Calculated properties

zircon-type neodymium orthovanadate; r2SCAN; heat capacity per unit mass at constant volume and 298 K: 0.431 J/(g K)
orthorhombic HfCrP in Pnma; r2SCAN; shortest Cr–P bond length: 2.43 angstrom; shortest Hf–P bond length: 2.65 angstrom
orthorhombic TlNCl in Immm; r2SCAN+rVV10; smallest nitrogen–nitrogen separation d_min: 1.09 angstrom; shortest Tl–Cl bond length: 2.91 angstrom
orthorhombic Mg3CoO4 in Cmmm; r2SCAN+U; heat capacity per unit mass at constant volume and 298 K: 0.773 J/(g K)
Hf3O3N2 in Cm, S on N's site, site 2a at 0.62 0 0.69, in the growth that favours it most; r2SCAN with HSE06 band edges; formation energy (EF = Eg/2): 1.86 eV
trigonal CaIr2P2 in P3_221; HSE06; calculated minimum direct band gap: 0.72 eV
orthorhombic divanadium pentoxide (V2O5) in Cmcm, F-for-O substitution, Wyckoff position 8f (0, 0.04, 0.12), chemical potentials set by the host's decomposition products; r2SCAN+rVV10 with HSE06 band edges; defect formation energy ΔHD,q (q = +1, EF = EV): -1.51 eV; defect formation energy ΔHD,q (q = 0, EF = EV): 1.10 eV
Na3Tb2ScTe6 in C2/m; r2SCAN+rVV10; ΔEf: -1.51 eV atom⁻¹
monoclinic ordered Bi2Te1.5Se1.5 in Cm, T = 300 K; r2SCAN+rVV10; cubic anharmonic force as a percentage of the harmonic force at classical thermal displacements: 20; four-phonon scattering as a percentage of all scattering of heat-carrying phonons: 6; wave-like tunneling share of κL in percent: 10
orthorhombic Rb2MgH4 in Pnma, electrons in the conduction band; r2SCAN + spin-orbit coupling; maximum power factor per unit relaxation time (PF/τ) at 300 K: 13 ×10¹⁰ W/(m K² s); maximum power factor per unit relaxation time (PF/τ) at 600 K: 24 ×10¹⁰ W/(m K² s); maximum power factor per unit relaxation time (PF/τ) at 900 K: 34 ×10¹⁰ W/(m K² s)
ZrV2N in P4/nmm; PET-OMAD-S (machine-learned potential); V/N: 12.7 A^3/atom
tetragonal V4CrNi in P4/mmm; r2SCAN; zz component of the Cr electric-field-gradient tensor in its principal axis system: 0.08 ×10²¹ V/m²; Cr-site field-gradient asymmetry parameter: 0.79; Cr NQCC (absolute value): 0.303 MHz; highest nuclear quadrupole resonance frequency of chromium: 0.166 MHz; zz component of the Ni electric-field-gradient tensor in its principal axis system: -0.56 ×10²¹ V/m²; Ni-site field-gradient asymmetry parameter: 0.35